Simulation summary

Within r²SCAN, YNb2Si2 (space group I4/mmm) is found to have a convex hull distance ΔE_hull of 61 meV per atom, an atomisation energy per atom of 6.00 eV per atom, a Fermi-level density of states of 0.33 per eV per atom, a bare Sommerfeld coefficient of 3.85 mJ/(mol K²) and a crystal density of 5.83 g cm⁻³.

Within r²SCAN, Sr3MgGa3 (space group Cmcm) is found to have a convex hull distance ΔE_hull of 73 meV per atom, an atomisation energy per atom of 2.61 eV per atom, a Fermi-level density of states of 0.64 per eV per atom, a bare Sommerfeld coefficient of 10.64 mJ/(mol K²) and a crystal density of 3.98 g cm⁻³.

Ag7 Te1 (space group Fm-3m, cubic) was studied in r²SCAN, where its convex hull distance ΔE_hull equals 116 meV per atom, its atomisation energy per atom equals 2.72 eV per atom, its Fermi-level density of states equals 0.25 per eV per atom, its bare Sommerfeld coefficient equals 4.80 mJ/(mol K²), its crystal density equals 9.77 g cm⁻³ and its ΔHf (incl. SOC) equals 0.080 eV per atom.

Ca3Ir2Zn (space group R-3c) was studied in r²SCAN, where its convex hull distance ΔE_hull equals 91 meV per atom, its atomisation energy per atom equals 4.03 eV per atom, its Fermi-level density of states equals 0.36 per eV per atom, its bare Sommerfeld coefficient equals 5.16 mJ/(mol K²), its crystal density equals 6.53 g cm⁻³ and its ΔHf (incl. SOC) equals -0.342 eV per atom.

Fe6 Ni5 Rh1 (space group Cmmm, orthorhombic) was studied in r²SCAN, where its convex hull distance ΔE_hull equals 35 meV per atom, its atomisation energy per atom equals 4.82 eV per atom, its Fermi-level density of states equals 0.70 per eV per atom, its bare Sommerfeld coefficient equals 19.8 mJ/(mol K²) and its crystal density equals 8.78 g cm⁻³.

Within r²SCAN, Mn23 Tm6 (space group Fm-3m, cubic) is found to have a convex hull distance ΔE_hull of 0.0 meV per atom, a Fermi-level density of states of 0.44 per eV per atom, a bare Sommerfeld coefficient of 30.2 mJ/(mol K²), a crystal density of 7.56 g cm⁻³ and a total moment (4f moments not included) of 34.78 μB per formula unit.

Au1 Ge1 Te2 (space group Pmm2, orthorhombic) was studied in r²SCAN+rVV10, where its convex hull distance ΔE_hull equals 61 meV per atom, its atomisation energy per atom equals 3.23 eV per atom, its Fermi-level density of states equals 0.32 per eV per atom, its bare Sommerfeld coefficient equals 3.04 mJ/(mol K²), its crystal density equals 8.89 g cm⁻³ and its ΔHf (incl. SOC) equals -0.002 eV per atom.

AuIn2Se (space group Cmc21) was studied in r²SCAN+rVV10, where its convex hull distance ΔE_hull equals 53 meV per atom, its atomisation energy per atom equals 3.36 eV per atom, its Fermi-level density of states equals 0.15 per eV per atom, its bare Sommerfeld coefficient equals 1.44 mJ/(mol K²), its crystal density equals 8.18 g cm⁻³ and its ΔHf (incl. SOC) equals -0.413 eV per atom.

Within r²SCAN, Al3 La2 Rh1 (space group P63/mmc, hexagonal) is found to have a convex hull distance ΔE_hull of 28 meV per atom, an atomisation energy per atom of 4.70 eV per atom, a Fermi-level density of states of 0.68 per eV per atom, a bare Sommerfeld coefficient of 9.60 mJ/(mol K²) and a crystal density of 6.02 g cm⁻³.

Within r²SCAN, Co1 Ir1 Zr4 (space group I422, tetragonal) is found to have a convex hull distance ΔE_hull of 43 meV per atom, an atomisation energy per atom of 6.21 eV per atom, a Fermi-level density of states of 0.93 per eV per atom, a bare Sommerfeld coefficient of 13.20 mJ/(mol K²), a crystal density of 8.73 g cm⁻³ and a ΔHf (incl. SOC) of -0.448 eV per atom.

Mo1 Ru6 Sc5 (space group Immm, orthorhombic) was studied in r²SCAN, where its convex hull distance ΔE_hull equals 0.0 meV per atom, its atomisation energy per atom equals 5.83 eV per atom, its Fermi-level density of states equals 0.45 per eV per atom, its bare Sommerfeld coefficient equals 12.7 mJ/(mol K²) and its crystal density equals 8.03 g cm⁻³.

Within r²SCAN, Ba2 In4 Pd1 Pt1 (space group Amm2, orthorhombic) is found to have a convex hull distance ΔE_hull of 3 meV per atom, an atomisation energy per atom of 3.66 eV per atom, a Fermi-level density of states of 0.41 per eV per atom, a bare Sommerfeld coefficient of 7.76 mJ/(mol K²), a crystal density of 7.90 g cm⁻³ and a ΔHf (incl. SOC) of -0.722 eV per atom.

Ag1 Pt15 Zn4 (space group P4/mmm, tetragonal) was studied in r²SCAN, where its convex hull distance ΔE_hull equals 14 meV per atom, its atomisation energy per atom equals 4.99 eV per atom, its Fermi-level density of states equals 0.82 per eV per atom, its bare Sommerfeld coefficient equals 38.8 mJ/(mol K²), its crystal density equals 18.31 g cm⁻³ and its ΔHf (incl. SOC) equals -0.268 eV per atom.

P3 Si1 Sn1 (space group Pnma, orthorhombic) was studied in r²SCAN, where its convex hull distance ΔE_hull equals 32 meV per atom, its atomisation energy per atom equals 3.70 eV per atom, its Fermi-level density of states equals 0.25 per eV per atom, its bare Sommerfeld coefficient equals 2.95 mJ/(mol K²), its crystal density equals 3.74 g cm⁻³ and its ΔHf (incl. SOC) equals -0.080 eV per atom.

Ni1 Pd4 Ti5 (space group P4/mmm, tetragonal) was studied in r²SCAN, where its convex hull distance ΔE_hull equals 26 meV per atom, its atomisation energy per atom equals 4.95 eV per atom, its Fermi-level density of states equals 0.89 per eV per atom, its bare Sommerfeld coefficient equals 21.1 mJ/(mol K²) and its crystal density equals 8.00 g cm⁻³.

Within r²SCAN, Al3 Mn4 Ti1 (space group P4/mmm, tetragonal) is found to have a convex hull distance ΔE_hull of 52 meV per atom, an atomisation energy per atom of 3.82 eV per atom, a Fermi-level density of states of 0.52 per eV per atom, a bare Sommerfeld coefficient of 9.76 mJ/(mol K²) and a crystal density of 5.10 g cm⁻³.